Simulation summary

CuCo2(PO4)2 (P-1) by r2SCAN+U → shear modulus 45.3 GPa, Young's modulus 118 GPa, Poisson ratio 0.30, density 4.26 g/cm³, hydrostatic bulk modulus 90.5 GPa, universal anisotropy index 0.95
cubic BeS(110)/cubic MgAl2O4(110) junction by r2SCAN+rVV10 → work of separation 1.37 J/m², shortest distance across 1.57 Å, interface dipole 1.02 eV
In2MgLa (Cmcm) by r2SCAN meta-GGA → field gradient Vzz (La) 6.78 ×10²¹ V/m², field gradient's asymmetry (La) 0.77, quadrupole coupling size (La) 33.8 MHz, highest NQR line (La) 6.79 MHz, field gradient Vzz (Mg) -0.24 ×10²¹ V/m², field gradient's asymmetry (Mg) 0.86
YMg5, (101) slab, thickness ≈ 13 Å, indexed as {301} in the underlying tetragonal cell, Ag substituted for the outermost Mg by r2SCAN meta-GGA → work function 3.8 eV